DFT results

r²SCAN+D3(BJ) run on Cd2Zn5S6Te [R3m], neutral Cu interstitial, 42-atom cell, from the pure elements finished: ΔEf = 2.62 eV
r2SCAN run on In3Cu2Y3 [P31m], In_Cu^0, 24-atom cell, from the pure elements finished: ΔEf = 0.00 eV
r2SCAN run on MoEuO4F [P21/c], V_F^0, F-rich finished: ΔEf = 2.04 eV
HSE06 run on HfTiWGe6 [P2], neutral Hf vacancy, 36-atom cell, from the pure elements (remark: doubtful: it includes the strain energy of another functional's geometry) finished: ΔEf = 3.38 eV
r2SCAN run on CaOCl, V_O^0 in a sheet, 24-atom cell, from the pure elements finished: ΔEf = 0.83 eV
r2SCAN run on GaPtHf [F-43m], V_Ga^0, Ga-rich finished: ΔEf = 2.12 eV
LDA run on Ga8Ni6Mg [R-3], Mg_Ga^0 (6-fold site), 30-atom cell, from the pure elements (remark: doubtful: it includes the strain energy of another functional's geometry) finished: ΔEf = 0.66 eV
HSE06 run on Sc5YS6 [C2/m], V_Sc^0 (site 1 of 3), 36-atom cell, from the pure elements (remark: doubtful: it includes the strain energy of another functional's geometry) finished: ΔEf = 0.62 eV
r2SCAN run on Nb4CaO11 [P6322], V_Ca^0, Ca-rich finished: ΔEf = 10.62 eV
r2SCAN run on orthorhombic Sr2Ge [Pnma], V_Sr^0, site 4c at 0.02 0.25 0.17, Sr-rich finished: ΔEf = 2.30 eV
r2SCAN run on IrLaSi3 [I4mm], V_Ir^0, Ir-rich finished: ΔEf = 4.07 eV
WC run on MnLaSiN [P4/nmm], B_i^0, 32-atom cell, from the pure elements (remark: doubtful: it includes the strain energy of another functional's geometry) finished: ΔEf = -0.21 eV